First-principles data

At the MACE-MPA-0 (machine-learned potential) level, orthorhombic MnFe5Co2 [Cmm2] shows a unit cell volume of 184.8 Å³ and a number of atoms in the cell of 16.